{"formula": "AlMo3 intermetallic", "sg": "P4/mmm, #123", "xc": "EAM (force field)", "remark": "doubtful: it relaxed to a cell whose proportions differ from the given one's by over 8%", "unit cell volume [Å³]": 63.95, "number of formula units Z": 1}
{"formula": "SnGeTi2O8", "sg": "Pmmm", "xc": "MACE-MPA-0 (machine-learned potential)", "unit cell volume (12 atoms) [Å³]": 131.5}
{"formula": "W2Te3Se", "sg": "Pm", "xc": "r²SCAN+rVV10", "unit cell volume [Å³]": 153.0, "number of formula units Z": 1}
{"formula": "S2Se2Te2Zr3", "sg": "P3m1, #156", "xc": "r²SCAN+D3(BJ)", "unit cell volume [Å³]": 237.0, "number of formula units Z": 1}
{"formula": "Ag3SeO3F3", "sg": "R3", "xc": "DFT (PBEsol)", "unit cell volume (hexagonal axes) [Å³]": 418.6, "number of formula units Z": 3}
{"formula": "Al2CNTi4", "sg": "P-3m1, #164", "xc": "DFT (PBEsol)", "unit cell volume [Å³]": 105.9, "number of atoms in the cell": 8}
{"formula": "ReS3SeSn", "sg": "C2/m, #12", "xc": "rev-vdW-DF2", "unit cell volume (24 atoms) [Å³]": 502.7, "volume per atom [Å³]": 20.94}
{"formula": "LiPdH", "sg": "P4/mmm", "xc": "r²SCAN+SOC", "unit cell volume [Å³]": 30.26, "number of atoms in the cell": 3}
{"formula": "cobalt diarsenide", "sg": "Pnnm, #58", "xc": "DFT (r2SCAN)", "unit cell volume (Z = 2) [Å³]": 92.10, "volume per atom [Å³]": 15.35}
{"formula": "LaZrZn7 intermetallic", "sg": "R-3m, #166", "xc": "DFT (r2SCAN)", "unit cell volume (hexagonal axes) [Å³]": 936.4, "number of formula units Z": 6}
{"formula": "potassium titanium sulfide KTiS2", "sg": "P-3m1, #164", "xc": "DFT (PBEsol)", "unit cell volume (4 atoms) [Å³]": 79.62}
{"formula": "lanthanum ferrite", "sg": "R-3c, #167", "xc": "DFT (PBEsol)", "unit cell volume (hexagonal axes, Z = 6) [Å³]": 337.0}